Calculated properties

crystal; symmetry; case; theory; remark; result; experimental value
InAl5As4P2; P3m1; -; hybrid DFT (HSE06); -; "calculated min. direct gap 2.492 eV; optical transition energy (median) 5.425 eV"; -
Sc5MgIr6; Immm; -; DFT (r2SCAN); -; "average Sc Bader charge 1.62 e; average Mg Bader charge 1.62 e; average Ir Bader charge -1.62 e"; -
NiMn3Cr8S16; R3m; -; DFT (r2SCAN); -; "magnetic transition temperature (MFA) 291 K; θ_CW -19 K"; -
K3SbTe3; P213; -; r²SCAN+rVV10; -; electron band mass 5.20 m_0; -
MoO2; Pa-3; -; DFT-PBEsol; -; formation enthalpy -1.76 eV/atom; MoO2 (P21/c): formation enthalpy -588.9 kJ/mol (298 K)
wurtzite AlN; -; H(i)-B(Al); hybrid DFT (HSE06); -; "metastable (0/+) charge transition level above the VBM 4.36 eV; metastable (0/+) charge transition level below the CBM 1.24 eV; metastable (-/0) charge transition level above the VBM 3.51 eV; metastable (-/0) charge transition level below the CBM 2.09 eV"; -
La2CrAlO6; P4/mmm; -; r²SCAN+rVV10; not the ground state; "harmonic mean of the directional hole effective masses 1.739 m_0; largest local magnetic moment (spin contribution) 2.431 μB"; -
Rh3Bi2As; Cmc21; -; DFT (r2SCAN); -; "V_zz(Bi) 51.9 ×10²¹ V/m²; EFG asymmetry parameter η at the Bi site 0.54; Bi quadrupolar coupling constant C_Q (absolute value) 530 MHz; maximum bismuth nuclear quadrupole resonance (NQR) frequency 86.2 MHz; V_zz(As) 5.40 ×10²¹ V/m²; EFG asymmetry parameter η at the As site 0.86"; -
Ti3V3Sn2; Pmm2; -; DFT (r2SCAN); -; formation enthalpy -0.23 eV/atom; -
CaBi6V4O20; P-1; Sn(Bi), Wyckoff position 2i (0.2, 0.71, 0.67), at the chemical potential limit that most favours the defect; r²SCAN with HSE06 band edges; -; "formation energy at the VBM for charge state +1 -0.96 eV; formation energy at the VBM for charge state 0 1.43 eV; formation energy at the VBM for charge state -1 3.46 eV"; -
La3Co2ScO9; P-3m1; -; r²SCAN+U; -; "E above hull 35 meV atom⁻¹; ρ_calc 6.92 g cm⁻³"; -
CrSBr; Pmmn; -; r²SCAN+rVV10 and HSE06; -; "strongest IR peak position 312 cm-1; highest infrared intensity among the vibrational modes 564 km/mol; total IR intensity 882 km/mol; max. polar LO freq. 389 cm-1"; -
C14H26Mo2N3NaO17; P1; -; r²SCAN+U+rVV10; -; "shear modulus μ 9.5 GPa; elastic modulus (E) 24.7 GPa; Poisson's ratio ν 0.30; ρ_calc 2.14 g cm⁻³; bulk modulus 20.1 GPa; universal anisotropy index A^U 1.1"; -
Y2(CN2)3; C2/m; -; derived from r²SCAN and from AFQMC on cohesion (with the RPA's size correction); -; AFQMC cohesive energy density 0.499 eV/Å³; -
Cu4AgZn8; I4/mmm; -; DFT (r2SCAN); -; "average QTAIM atomic volume of Cu 12.7 Å³; average QTAIM atomic volume of Ag 18.6 Å³; average QTAIM atomic volume of Zn 13.6 Å³"; -
Mg2Rh5P3; Cmc21; -; DFT (r2SCAN); -; formation enthalpy -0.75 eV/atom; -
La5Sn2Sb; I4/mcm; recoil-free γ-ray resonance absorption by antimony-121; DFT (r2SCAN); -; "δ(Sb) relative to InSb 1.33 mm/s; Sb quadrupole coupling constant -0.01 mm/s; V_zz(Sb) 0.028 ×10²¹ V/m²; EFG asymmetry parameter η at the Sb site 0.00"; -
LaRh2Sn; P63/mmc; -; DFT (r2SCAN); -; "shear modulus μ 32.6 GPa; elastic modulus (E) 87.3 GPa; Poisson's ratio ν 0.34; ρ_calc 9.10 g cm⁻³; bulk modulus 89.2 GPa; universal anisotropy index A^U 0.23"; -
Er4RhIn; F-43m; -; DFT (r2SCAN); -; "In 5p orbital occupancy per atom 2.4; occupied In 5p band center relative to the Fermi level -2.29 eV"; -
SrDy2CuO5; Pnma; -; hybrid DFT (HSE06); 4f levels left out; calculated direct band gap 3.85 eV; -
C18H18AuN6NaO2S6; P-1; -; r²SCAN+rVV10; -; "d_NN(C–H) 1.08 Å; d_NN(C–O) 1.23 Å; d_NN(C–N) 1.34 Å; smallest carbon–carbon separation d_min 1.38 Å; d_NN(N–S) 1.61 Å; d_NN(C–S) 1.75 Å"; -
TiCu6Zn; C2/m; -; DFT (r2SCAN); -; "V_zz(Ti) -2.70 ×10²¹ V/m²; EFG asymmetry parameter η at the Ti site 0.47; Ti quadrupolar coupling constant C_Q (absolute value) 16.1 MHz; maximum titanium nuclear quadrupole resonance (NQR) frequency 3.37 MHz; V_zz(Zn) 1.80 ×10²¹ V/m²; EFG asymmetry parameter η at the Zn site 0.74"; -
AuAl3In2Se8; P-4; -; PET-OMat-S (machine-learned potential); -; lowest optical phonon frequency at Γ (imaginary shown as negative) 20.72 cm-1; -
Mg6NiCoO8; P4/mmm; -; r²SCAN+U; -; "K/G 1.40; P-wave velocity V_P 8.86 km s⁻¹; transverse wave speed c_T 5.35 km s⁻¹; mean sound velocity v_m 5.92 km s⁻¹; Debye temperature (Θ_D) 837 K; amorphous limit of the lattice thermal conductivity 2.5 W/(m K)"; -
BSeCl; C2/m; -; r²SCAN+rVV10; -; formation enthalpy -0.57 eV/atom; -
La4Au2In5; P2/m; -; DFT (r2SCAN); -; "smallest gold–gold separation d_min 2.92 Å; d_NN(Au–In) 3.05 Å; smallest indium–indium separation d_min 3.05 Å; d_NN(La–Au) 3.13 Å"; -
CsCuBeS2; Cmme; -; DFT (r2SCAN); -; "E above hull 17 meV atom⁻¹; energy of cohesion 3.87 eV/atom; ρ_calc 3.98 g cm⁻³"; -
ZrRh4Zn2In; P4/mmm; -; DFT (r2SCAN); -; "V_zz(In) 0.39 ×10²¹ V/m²; EFG asymmetry parameter η at the In site 0.00; In quadrupolar coupling constant C_Q (absolute value) 7.26 MHz; maximum indium nuclear quadrupole resonance (NQR) frequency 1.21 MHz"; -
ScTi3; Pmmn; -; DFT (r2SCAN); -; electronic DOS at the Fermi energy 0.90 per eV per atom; -
InRhCl6; C2; -; r²SCAN+rVV10; -; "hole effective mass at 7° from the normal to the bc plane 1.6 m_0; valence-band hole effective mass at an angle of 7° to c 2.2 m_0; hole mass along the b-axis 13 m_0"; -
Pd4Cu3Au; Pmma; -; DFT (r2SCAN); -; electronic DOS at the Fermi energy 0.52 per eV per atom; -
CdGeAsP; I212121; temperature: 600 K; DFT (r2SCAN); -; "median phonon mean free path for heat conduction 100 nm; κ-weighted median phonon speed 2.3 km s⁻¹; median lifetime of heat-carrying phonons 40 ps"; -